First-principles data

With r2SCAN, we obtain for Cr₂AlSi₃ (space group P4mm) a Curie temp. of 181 K, a MFA critical temperature T_c of 307 K, a Curie–Weiss θ of 295 K and a magnon energy bandwidth of 405 meV.
Calculations on Ag3Mg4F12 (space group Im-3) with r2SCAN yield a Curie temp. of 2.8 K, a MFA critical temperature T_c of 3.2 K, a Curie–Weiss θ of 3.2 K and a magnon energy bandwidth of 6.6 meV.